First-principles data

compound, symmetry, system, method, remark, formation energy with Fermi level in mid gap [eV]
Ca2LaNbO6, Pc, "Ca-site vacancy, Wyckoff site 2a, (x, y, z) = (0.23, 0.25, 0.75), atomic chemical potentials minimizing the defect formation energy", r²SCAN with HSE06 band edges, further charges may be stable, 0.77
BaYCuTe2Se, Cmcm, "Se vacancy, in the growth that favours it most", r²SCAN+rVV10 with HSE06 band edges, further charges may be stable, 2.76
Ag2CdSiTeSe3, Cm, "P on Si's site, in the growth that favours it most", r²SCAN+rVV10 with HSE06 band edges, further charges may be stable, 0.82
CaCuSF, P4/nmm, "S antisite on the F site, at the defect's most favorable μ limit", r²SCAN with HSE06 band edges, further charges may be stable, 2.58
Sb2TeSe2, R3m, "Sb self-interstitial, at the defect's most favorable μ limit", r²SCAN+rVV10 with HSE06 band edges, further charges may be stable, 1.44
ScPSe3S, P-1, "S vacancy, in the growth that favours it most", r²SCAN+rVV10 with HSE06 band edges, further charges may be stable, 1.08
PtS2, R-3m, "Li at an interstitial site, at the defect's most favorable μ limit", r²SCAN+rVV10 with HSE06 band edges, further charges may be stable, 0.24
ScAlCO, P63mc, "Al antisite on the Sc site, at the defect's most favorable μ limit", r²SCAN with HSE06 band edges, -, 0.64